At the r²SCAN level, AuMg₂Ge [Pmmn, orthorhombic] shows an electronic density of states N(E_F) with SO coupling of 0.25 per eV per atom.